Computed values

hexagonal TiIrGe (space group No. 187) by PET-OMat-S (machine-learned potential) -> cell volume (3 atoms) 45.87 Å³, volume per atom 15.29 Å³
trigonal AlBP2 (space group No. 156) by r2SCAN -> cell volume (Z = 1) 63.83 Å³, volume per atom 15.96 Å³
orthorhombic PbMgSSe (space group No. 25) by PET-OMat-S (machine-learned potential) -> cell volume (4 atoms) 106.7 Å³, volume per atom 26.68 Å³
orthorhombic Zn2Cd3S3Se2 (space group No. 44) by HSE06 -> cell volume 488.7 Å³, number of formula units Z 2, volume per atom 24.44 Å³
TaNb2CP2 (space group Cm) by SevenNet-l3i5 (machine-learned potential) -> cell volume (12 atoms) 176.5 Å³, volume per atom 14.71 Å³
Cd2SeS (space group P213) by r²SCAN+rVV10 -> cell volume 386.4 Å³, number of atoms in the cell 16
rhombohedral LiNbWO6 (space group No. 146) by r2SCAN -> cell volume (hexagonal axes, Z = 3) 315.9 Å³
orthorhombic LaSc2AlN4 (space group No. 47) by PBEsol -> cell volume 98.13 Å³, number of formula units Z 1
monoclinic ZnInAl3 (space group No. 8) by BEEF-vdW -> cell volume (Z = 2) 199.8 Å³
W4SiC2P (space group P-6m2) by PBEsol -> cell volume (8 atoms) 100.7 Å³, volume per atom 12.58 Å³
EuSn2Ge3 (space group Pbcm) by PBE+U -> cell volume (Z = 4) 636.0 Å³
Mg2LaBiO6 (space group R3) by PBEsol -> cell volume (hexagonal axes) 376.6 Å³, number of atoms in the cell 30
monoclinic ScGa5As (space group No. 14) by r2SCAN -> cell volume (56 atoms) 1119 Å³, volume per atom 19.98 Å³
NiSb3 (space group Im-3) by PBEsol -> cell volume (32 atoms) 756.5 Å³
orthorhombic Ni3Cu3Sn2 (space group No. 38) by PBEsol -> cell volume (16 atoms) 208.9 Å³
CuMg2GaS4 (space group I-4) by PET-OMAD-S (machine-learned potential) -> cell volume (Z = 2) 324.8 Å³